At the r2SCAN+rVV10 level, tetragonal rubidium hexabromostannate(IV) (space group I4/m, no. 87) shows an average Rb Bader charge of 0.87 e, an average Sn Bader charge of 1.80 e and an average Br Bader charge of -0.59 e. According to r2SCAN meta-GGA, MgPt3 (space group Cmmm) has an average Mg Bader charge of 1.64 e and an average Pt Bader charge of -0.55 e. According to r2SCAN+rVV10, orthorhombic SrLaCuTe₃ (space group Cmcm, no. 63) has an average Sr Bader charge of 1.50 e, an average La Bader charge of 1.71 e, an average Cu Bader charge of 0.14 e and an average Te Bader charge of -1.12 e. According to r2SCAN meta-GGA, orthorhombic Ta₂Mn (space group Cmcm, no. 63) has an average Ta Bader charge of 0.37 e and an average Mn Bader charge of -0.73 e. At the r2SCAN meta-GGA level, monoclinic Sc₂RhAu₆ (space group C2/m, no. 12) shows an average Sc Bader charge of 1.69 e, an average Rh Bader charge of -0.49 e and an average Au Bader charge of -0.48 e. According to r2SCAN meta-GGA, orthorhombic BaCu₂Si₂ (space group Cmcm, no. 63) has an average Ba Bader charge of 1.27 e, an average Cu Bader charge of -0.31 e and an average Si Bader charge of -0.33 e. At the r2SCAN meta-GGA level, orthorhombic Ti₃Ga₂Sn (space group Cmmm, no. 65) shows an average Ti Bader charge of 0.91 e, an average Ga Bader charge of -0.85 e and an average Sn Bader charge of -1.02 e. According to r2SCAN+U, triclinic Mn₅Cr₄O₁₂ (space group P1̄, no. 2) has an average Mn Bader charge of 1.63 e, an average Cr Bader charge of 1.86 e and an average O Bader charge of -1.30 e. At the r2SCAN meta-GGA level, Sc3Se4 (space group Cmmm) shows an average Sc Bader charge of 1.73 e and an average Se Bader charge of -1.30 e. At the r2SCAN meta-GGA level, orthorhombic ScRhO₃ (space group Cmcm, no. 63) shows an average Sc Bader charge of 2.08 e, an average Rh Bader charge of 1.32 e and an average O Bader charge of -1.14 e. According to r2SCAN meta-GGA, cubic lead scandium tantalum oxide (space group Fm3̄m, no. 225) has an average Pb Bader charge of 1.43 e, an average Sc Bader charge of 2.12 e, an average Ta Bader charge of 3.01 e and an average O Bader charge of -1.33 e. At the r2SCAN meta-GGA level, orthorhombic RuPO₄ (space group Cmcm, no. 63) shows an average Ru Bader charge of 1.68 e, an average P Bader charge of 3.86 e and an average O Bader charge of -1.38 e. At the r2SCAN meta-GGA level, monoclinic Co₂Ni (space group C2/m, no. 12) shows an average Co Bader charge of 0.09 e and an average Ni Bader charge of -0.18 e. According to r2SCAN meta-GGA, Zr2Cu2Al (space group Cmmm) has an average Zr Bader charge of 1.23 e, an average Cu Bader charge of -1.14 e and an average Al Bader charge of -0.18 e. According to r2SCAN meta-GGA, ZrCuSiAs-type LaZnAsO has an average La Bader charge of 2.02 e, an average Zn Bader charge of 0.52 e, an average As Bader charge of -1.20 e and an average O Bader charge of -1.35 e. According to r2SCAN+rVV10, triclinic C₉H₁₀NO₉Sm (space group P1̄, no. 2) has an average N Bader charge of -1.33 e, an average H Bader charge of 0.35 e, an average Sm Bader charge of 2.34 e, an average C Bader charge of 0.78 e and an average O Bader charge of -1.27 e. At the r2SCAN meta-GGA level, monoclinic Sc₁₂C₅S (space group C2/m, no. 12) shows an average Sc Bader charge of 1.14 e, an average C Bader charge of -2.40 e and an average S Bader charge of -1.72 e. At the r2SCAN meta-GGA level, V4AuGaC2 (space group P-6m2) shows an average V Bader charge of 1.28 e, an average Au Bader charge of -0.86 e, an average Ga Bader charge of -0.65 e and an average C Bader charge of -1.81 e. According to r2SCAN meta-GGA, MoRh6Ga (space group P4/mmm) has an average Mo Bader charge of 1.09 e, an average Rh Bader charge of -0.29 e and an average Ga Bader charge of 0.65 e. At the r2SCAN meta-GGA level, Y2ScP2 (space group P4/mbm) shows an average Y Bader charge of 1.59 e, an average Sc Bader charge of 0.83 e and an average P Bader charge of -2.01 e. At the r2SCAN+rVV10 level, rhombohedral PbY₂Br₂ (space group R3̄m, no. 166) shows an average Pb Bader charge of -2.00 e, an average Y Bader charge of 1.79 e and an average Br Bader charge of -0.79 e. At the r2SCAN meta-GGA level, PuAl3 (space group R-3m) shows an average Pu Bader charge of 0.61 e and an average Al Bader charge of -0.20 e. At the r2SCAN meta-GGA level, PdAuF4 (space group C2/c) shows an average Pd Bader charge of 1.53 e, an average Au Bader charge of 0.81 e and an average F Bader charge of -0.58 e. According to r2SCAN+rVV10, rock-salt EuTe (space group Fm-3m) has an average Eu Bader charge of 1.40 e and an average Te Bader charge of -1.40 e.